Simulation summary

Q: What does PBEsol+DMFT give for A15 Nb3Ge?
A: The Sommerfeld coefficient γ is 18.660 mJ/(mol K²).
Measurements on Nb3Ge (Pm-3n) find a Sommerfeld coefficient of 30.4 mJ/(mol K²) (A15).